Task: estimate the GGA-PBEsol result for Li4Sc3InTe8 in C2/m, monoclinic.
Answer: unit cell volume (32 atoms) 800.8 Å³

Task: estimate the PET-OMat-S (machine-learned potential) result for Ti2CN in P4/mmm, tetragonal.
Answer: unit cell volume (Z = 1) 39.52 Å³

Q: What does r2SCAN+rVV10 give for Na4BaSi2Se6 in C2, monoclinic?
A: The unit cell volume (Z = 2) is 675.7 Å³ and the volume per atom is 25.99 Å³.

Q: What does r²SCAN give for Cu2ZnSiSe4 in Pmn21?
A: The unit cell volume is 338.1 Å³ and the number of formula units Z is 2.

Q: What does r2SCANh give for Fe4Mo3O14 in I-42m, tetragonal?
A: The unit cell volume (Z = 4) is 918.1 Å³.

Q: What does GFN1-xTB (tight binding) give for SiGe3 in Cmcm, orthorhombic?
A: The unit cell volume is 379.9 Å³ and the number of formula units Z is 4.

Task: estimate the r2SCAN-L result for Ni3PdIn4 in Im-3m, cubic.
Answer: unit cell volume (16 atoms) 257.6 Å³

Task: estimate the r²SCAN result for Y5As3 in P63/mcm, hexagonal.
Answer: unit cell volume 383.2 Å³ and number of formula units Z 2

Q: What does GGA-PBEsol give for Li2PbGeCl6 in R3, rhombohedral?
A: The unit cell volume (hexagonal axes) is 697.9 Å³, the number of formula units Z is 3 and the volume per atom is 23.26 Å³.

Task: estimate the r2SCAN+rVV10 result for Lu3Cu4Si4 in Immm, orthorhombic.
Answer: unit cell volume (22 atoms) 344.5 Å³

Q: What does r²SCAN give for RhPdAg2Zn4 in P4/mmm, tetragonal?
A: The unit cell volume is 116.9 Å³ and the number of atoms in the cell is 8.

Task: estimate the r2SCAN+rVV10 result for Li3Cu2Zn4 in P-3m1.
Answer: unit cell volume 115.5 Å³ and number of atoms in the cell 9

Q: What does EAM (force field) give for Al2Au in I4/mcm, tetragonal?
A: The unit cell volume is 224.7 Å³, the number of atoms in the cell is 12 and the volume per atom is 18.73 Å³.

Q: What does r²SCAN give for ordered Hf0.5Ti0.5Si2 in Pmma, orthorhombic?
A: The unit cell volume is 182.1 Å³ and the number of atoms in the cell is 12.

Task: estimate the r²SCAN result for Ba2CdS3 in Pnma, orthorhombic.
Answer: unit cell volume (24 atoms) 682.0 Å³

Q: What does r²SCAN give for ScNi6Ge4 in P-6m2, hexagonal?
A: The unit cell volume is 143.4 Å³ and the number of formula units Z is 1.

Task: estimate the r²SCAN result for BaAu2P4 in Fddd, orthorhombic.
Answer: unit cell volume (Z = 8) 1352 Å³

Task: estimate the HSE06 result for TiRh2Ga in I4/mmm, tetragonal.
Answer: unit cell volume 111.3 Å³ and number of atoms in the cell 8

Q: What does GGA-PBEsol give for HfAu3 in R-3m, rhombohedral?
A: The unit cell volume (hexagonal axes, Z = 9) is 644.4 Å³.

Q: What does GGA-PBEsol give for PtGe4 in P3121, trigonal?
A: The unit cell volume is 266.4 Å³ and the number of atoms in the cell is 15.

Task: estimate the PET-OMAD-S (machine-learned potential) result for YTi2Rh2 in I4/mmm, tetragonal.
Answer: unit cell volume (Z = 2) 185.0 Å³

Task: estimate the r²SCAN result for La2Mg3Ge6 in Cmcm.
Answer: unit cell volume 982.5 Å³ and number of formula units Z 4

Task: estimate the r²SCAN result for La2Cu2Au3 in C2/m, monoclinic.
Answer: unit cell volume (14 atoms) 292.5 Å³ and volume per atom 20.89 Å³

Q: What does GGA-PBE give for Ba2TiVS6 in P-3m1, trigonal?
A: The unit cell volume (Z = 1) is 228.3 Å³.

Q: What does r²SCAN give for NaSnP in P63mc, hexagonal?
A: The unit cell volume (6 atoms) is 153.8 Å³ and the volume per atom is 25.63 Å³.

Task: estimate the r²SCAN result for Au2Ga2Al in P63/mmc, hexagonal.
Answer: unit cell volume 185.3 Å³ and number of formula units Z 2

Task: estimate the r²SCAN result for Ba4MnN4 in P-1, triclinic.
Answer: unit cell volume 407.2 Å³ and number of atoms in the cell 18

Q: What does r²SCAN give for TaRhCo2 in P4/mmm, tetragonal?
A: The unit cell volume is 50.76 Å³, the number of formula units Z is 1 and the volume per atom is 12.69 Å³.

Task: estimate the HSE06 result for CaNb2O6 (calcium metaniobate) in P-3, trigonal.
Answer: unit cell volume 120.0 Å³, number of formula units Z 1 and volume per atom 13.33 Å³

Q: What does r²SCAN give for Sc11V8C19 in R3m, rhombohedral?
A: The unit cell volume (hexagonal axes, Z = 3) is 1325 Å³.

Q: What does GGA-PBE give for m-Ni4B3?
A: The unit cell volume (28 atoms) is 239.9 Å³ and the volume per atom is 8.569 Å³.

Q: What does r2SCAN+rVV10 give for LuGeSe3 in P-31m, trigonal?
A: The unit cell volume (Z = 2) is 263.6 Å³ and the volume per atom is 26.36 Å³.